First-principles data

When PdSr₆Zn in P3̄1c, No. 163 is calculated with DFT (r2SCAN), the atomisation energy per atom is 2.24 eV atom⁻¹ and the theoretical density is 3.17 g/cm^3.